Simulation summary

| Compound | Symmetry | Functional | Result |
|---|---|---|---|
| orthorhombic Ga$_{6}$Co$_{2}$ZrHf$_{2}$ | Pmmn | DFT-PBE | unit cell volume 353.3 Å³; number of atoms in the cell 22 |
| LiNbPtZn | F-43m | DFT-r2SCAN | unit cell volume 232.7 Å³; number of atoms in the cell 16 |
| MgZnInAl2 | I4mm | r2SCAN+SOC | unit cell volume 200.2 Å³; number of atoms in the cell 10 |
| orthorhombic W$_{6}$Mo$_{2}$Ta | Imm2 | DFT-PBEsol | unit cell volume 283.7 Å³; number of atoms in the cell 18 |
| triclinic NaSO$_{4}$ | P-1 | DFT-PBEsol | unit cell volume (Z = 2) 156.5 Å³ |
| cubic AuSbAs | P2$_{1}$3 | WC | unit cell volume (12 atoms) 275.2 Å³ |
| trigonal HgSb$_{2}$O$_{6}$ | P-31m | r2SCAN+D4 | unit cell volume 118.4 Å³; number of formula units Z 1 |
| rocksalt RbBr | - | DFT-PBEsol | unit cell volume 320.6 Å³; number of formula units Z 4 |
| tetragonal Pt$_{2}$IrTi | P4/mmm | DFT-r2SCAN | unit cell volume (Z = 1) 58.92 Å³ |
| cubic MnTa | Pm-3m | vdW-DF3-opt2 | unit cell volume (Z = 1) 28.00 Å³ |
| BaSrLaBiO6 | P-1 | r2SCAN+rVV10 | unit cell volume (20 atoms) 326.8 Å³ |
| GaAlSe3 | Cmc21 | r2SCAN+rVV10 | unit cell volume 457.6 Å³; number of atoms in the cell 20 |
| tetragonal Cd$_{2}$Mg$_{5}$O$_{7}$ | I4/mmm | PET-MAD-S 1.6 (machine-learned potential) | unit cell volume 298.3 Å³; number of atoms in the cell 28 |
| hexagonal Ga$_{3}$Ag$_{2}$Ca | P6/mmm | PET-OMAD-S (machine-learned potential) | unit cell volume 112.4 Å³; number of atoms in the cell 6 |
| BeHg2ZnSeTe3 | Pm | DFT-PBEsol | unit cell volume 223.3 Å³; number of formula units Z 1 |
| orthorhombic SnTi$_{2}$GeO$_{8}$ | Cmmm | PET-OMAD-S (machine-learned potential) | unit cell volume 253.4 Å³; number of formula units Z 2; volume per atom 10.56 Å³ |
| cubic SnSi$_{7}$C$_{8}$ | F-43m | DFT (LDA) | unit cell volume (64 atoms) 688.6 Å³ |
| HfNbMo | Imma | DFT-PBEsol | unit cell volume 220.3 Å³; number of formula units Z 4 |
| rhombohedral ZnGeCl$_{6}$ | R-3 | MACE-MPA-0 (machine-learned potential) | unit cell volume (hexagonal axes, Z = 3) 563.0 Å³; volume per atom 23.46 Å³ |
| tetragonal PdRh$_{3}$Fe$_{4}$ | P4/mmm | DFT-r2SCAN | unit cell volume 108.3 Å³; number of atoms in the cell 8; volume per atom 13.54 Å³ |
| LiSi2 | P-3m1 | DFT-PBEsol | unit cell volume (Z = 1) 53.96 Å³ |
| monoclinic NpAuI$_{5}$ | C2/c | r2SCAN+rVV10 | unit cell volume (28 atoms) 1161 Å³; volume per atom 41.46 Å³ |
| monoclinic Cd$_{2}$SSe | Cc | Stillinger-Weber (force field) | unit cell volume 839.4 Å³; number of atoms in the cell 32 |
| hexagonal SnCuTi | P6$_{3}$mc | r2SCAN+rVV10 | unit cell volume 99.36 Å³; number of atoms in the cell 6 |
| rhombohedral Bi$_{2}$Pb$_{2}$Ni$_{3}$ | R-3m | DFT-r2SCAN | unit cell volume (hexagonal axes) 484.7 Å³; number of formula units Z 3 |
| rhombohedral Ni$_{2}$PdCo$_{2}$ | R-3m | EAM (force field) | unit cell volume (hexagonal axes, 15 atoms) 179.3 Å³ |
| rhombohedral Ba$_{2}$TlRbCl$_{6}$ | R3 | DFT-HSE06 | unit cell volume (hexagonal axes) 1171 Å³; number of formula units Z 3 |
| rhombohedral Bi$_{2}$Au$_{3}$K$_{2}$Fr | R-3m | r2SCAN+rVV10 | unit cell volume (hexagonal axes) 778.6 Å³; number of atoms in the cell 24; volume per atom 32.44 Å³ |
| CsCl-type ZnLa | - | DFT-PBE | unit cell volume 53.28 Å³; number of formula units Z 1; volume per atom 26.64 Å³ |
| tetragonal Zr$_{2}$PbBaO$_{6}$ | P4/mmm | MACE-MPA-0 (machine-learned potential) | unit cell volume 151.7 Å³; number of atoms in the cell 10; volume per atom 15.17 Å³ |
| tetragonal CuN$_{3}$ | I4$_{1}$/amd | HSE06+D3 | unit cell volume 421.8 Å³; number of formula units Z 8 |
| tetragonal CrBaSb$_{2}$ | I4/mmm | PET-OMat-S (machine-learned potential) | unit cell volume (16 atoms) 499.1 Å³ |